DFT results

Cs3LuBr6 in R-3c by r2SCAN => unit cell volume (hexagonal axes) 2687 Å³, number of atoms in the cell 60
Li3FeO3 in Pnma by r²SCAN+U => cell volume (Z = 4) 277.5 Å³
BaSrHgSn in F-43m by LDA => unit cell volume (Z = 4) 514.2 Å³
Ba4SrN2S2 in C2/m by HSE06 => unit cell volume (Z = 2) 521.6 Å³, volume per atom 28.98 Å³
Gd2OS2 in P2_1/c by r2SCAN => volume of the unit cell (20 atoms) 400.0 Å³
CaAgAl4 in F-43m by AM05 => unit cell volume 463.1 Å³, number of atoms in the cell 24, volume per atom 19.30 Å³
YLu2F3Br6 in C2/m by optB88-vdW => unit cell volume 661.2 Å³, number of formula units Z 2
YGa3N4 in Pmm2 by PBEsol => unit cell volume 102.2 Å³, number of atoms in the cell 8
YScPd4Sn2 in R-3m by PBEsol => unit cell volume (hexagonal axes, 24 atoms) 431.9 Å³, volume per atom 18.00 Å³
ordered Ga0.2Al0.8 in C2/m by MACE-MPA-0 (machine-learned potential) => unit cell volume (10 atoms) 167.1 Å³
ScRuMoO6 in C2 by r2SCAN => conventional cell volume 200.9 Å³, number of formula units Z 2, volume per atom 11.16 Å³
MgCoFeO4 in Imma by r²SCAN+U => unit cell volume 289.5 Å³, number of atoms in the cell 28
Ta5Al in Cmmm by PBEsol => volume of the conventional unit cell 207.6 Å³, number of formula units Z 2
Y7Al24CrO48 in C2 by r2SCAN => unit cell volume (160 atoms) 1693 Å³
MgPt6Ag in Fm-3m by PBE => cell volume 506.6 Å³, number of formula units Z 4
K5CoO2Te in P4/mmm by r²SCAN+rVV10 => volume of the unit cell (Z = 1) 253.4 Å³, volume per atom 28.16 Å³